DFT results

| Crystal | Space group | Functional | Result |
|---|---|---|---|
| BaS₄SrTi | P2₁/m, monoclinic | r2SCAN+rVV10 | unit cell volume (14 atoms) 374.2 Å³; volume per atom 26.73 Å³ |
| CuGaLaNi | R3m, rhombohedral | GGA-PBEsol | unit cell volume (hexagonal axes, 12 atoms) 220.0 Å³ |